{"compound": "monoclinic CsSiTe3", "space_group": "Cc, No. 9", "method": "r2SCAN+rVV10", "magnetic moment per formula unit [μB]": 0.00}
{"compound": "orthorhombic zirconium(IV) fluoride", "space_group": "Cmme, No. 67", "method": "r2SCAN+rVV10", "magnetic moment per formula unit [μB]": 0.00}
{"compound": "hexagonal SrIr3Ge2", "space_group": "P6/mmm, No. 191", "method": "DFT (r2SCAN)", "magnetic moment per formula unit [μB]": 0.00}
{"compound": "Li3Cu2S3", "space_group": "R-3m", "method": "r2SCAN+rVV10", "magnetic moment per formula unit [μB]": 0.00}